r²SCAN+rVV10 gives V4SiTe4 (space group Pbam) a vib. entropy (50 K) of 33.3 J/(mol K), a vib. entropy (100 K) of 98.1 J/(mol K), a vib. entropy (200 K) of 207.0 J/(mol K), a vib. entropy (298 K) of 284.4 J/(mol K), a vib. entropy (600 K) of 432.9 J/(mol K) and a vib. entropy (1000 K) of 546.3 J/(mol K).
r2SCAN predicts that TiCuZn6 (space group Amm2) has an E_above_hull of 72 meV atom⁻¹, an atomisation energy per atom of 2.27 eV per atom, a total DOS at the Fermi energy of 0.35 per eV per atom, a band-structure Sommerfeld coefficient γ_band of 6.64 mJ/(mol K²) and a calculated density of 7.40 g/cc.
r2SCAN predicts that TaPd9In2 (space group P4/mmm) has an E_above_hull of 0.0 meV atom⁻¹, an atomisation energy per atom of 4.67 eV per atom, a total DOS at the Fermi energy of 0.25 per eV per atom, a band-structure Sommerfeld coefficient γ_band of 7.2 mJ/(mol K²), a calculated density of 12.05 g/cc and an energy of formation including the spin-orbit interaction of -0.529 eV per atom.
r2SCAN gives ThCr2Si2-type SmIr2Si2 a vib. entropy (50 K) of 13.0 J/(mol K), a vib. entropy (100 K) of 46.0 J/(mol K), a vib. entropy (200 K) of 103.5 J/(mol K), a vib. entropy (298 K) of 145.5 J/(mol K), a vib. entropy (600 K) of 227.5 J/(mol K) and a vib. entropy (1000 K) of 290.0 J/(mol K).
r2SCAN predicts that Li4Au2CdGe (space group P-4m2) has an E_above_hull of 4 meV atom⁻¹, an atomisation energy per atom of 2.72 eV per atom, a total DOS at the Fermi energy of 0.28 per eV per atom, a band-structure Sommerfeld coefficient γ_band of 5.20 mJ/(mol K²), a calculated density of 7.99 g/cc and an energy of formation including the spin-orbit interaction of -0.470 eV per atom.
PBEsol+DMFT predicts that BaAg2VSeS3 (space group P1) has a Sommerfeld coefficient of 43.120 mJ/(mol K²).
PBEsol+DMFT gives a Co2Al5(11-20) slab (space group R-3m) (4.1 Å thin film) a Sommerfeld coefficient of 74.90 mJ/(mol K²).
r²SCAN, harmonic, at constant volume gives ordered ZrSn0.5Ge1.5 (space group Pmma) a molar heat capacity at constant volume at 298 K (harmonic, r²SCAN) of 71.1 J/(mol K).
PBEsol+DMFT gives A15 trichromium silicide (Cr3Si) a Sommerfeld coefficient of 8.052 mJ/(mol K²).
r2SCAN gives Fe5Si3 (space group Im-3m) an E_above_hull of 44 meV atom⁻¹, an atomisation energy per atom of 4.87 eV per atom, a total DOS at the Fermi energy of 0.44 per eV per atom, a band-structure Sommerfeld coefficient γ_band of 8.32 mJ/(mol K²) and a calculated density of 7.28 g/cc. Experimentally, Fe5Si3 (hexagonal, P63/mcm) has a density of 6.55 g/cm³.
r²SCAN+rVV10 predicts that In2GeSe (space group I-42d) has a constant-volume heat capacity at 50 K of 42.0 J/(mol K), a constant-volume heat capacity at 100 K of 72.0 J/(mol K), a constant-volume heat capacity at 200 K of 90.8 J/(mol K), a constant-volume heat capacity at 298 K of 95.6 J/(mol K), a constant-volume heat capacity at 600 K of 98.8 J/(mol K) and a constant-volume heat capacity at 1000 K of 99.2 J/(mol K).
r2SCAN predicts that Ta3V2B6 (space group Cmmm) has an E_above_hull of 16 meV atom⁻¹, an atomisation energy per atom of 7.25 eV per atom, a total DOS at the Fermi energy of 0.28 per eV per atom, a band-structure Sommerfeld coefficient γ_band of 7.4 mJ/(mol K²), a calculated density of 10.84 g/cc and an energy of formation including the spin-orbit interaction of -0.855 eV per atom.
r2SCAN predicts that ordered W0.75Mo0.25 (space group P4/mmm) has a third-law entropy at 298.15 K of 31.39 J/(mol K).
r²SCAN+rVV10 predicts that RhTe6I3 (space group R-3c) has a constant-volume heat capacity at 50 K of 129 J/(mol K), a constant-volume heat capacity at 100 K of 202 J/(mol K), a constant-volume heat capacity at 200 K of 235 J/(mol K), a constant-volume heat capacity at 298 K of 243 J/(mol K), a constant-volume heat capacity at 600 K of 248 J/(mol K) and a constant-volume heat capacity at 1000 K of 249 J/(mol K).
r²SCAN+U predicts that Pa3Pu2O9 (space group I-4m2) has an E_above_hull of 28 meV atom⁻¹, a total DOS at the Fermi energy of 0.28 per eV per atom, a band-structure Sommerfeld coefficient γ_band of 9.2 mJ/(mol K²), a calculated density of 10.77 g/cc and a density of states at the Fermi level with spin-orbit coupling of 0.60 per eV per atom.
r2SCAN predicts that Rh2InSi2 (space group I4/mmm) has an E_above_hull of 57 meV atom⁻¹, an atomisation energy per atom of 5.14 eV per atom, a total DOS at the Fermi energy of 0.26 per eV per atom, a band-structure Sommerfeld coefficient γ_band of 3.00 mJ/(mol K²) and a calculated density of 7.99 g/cc.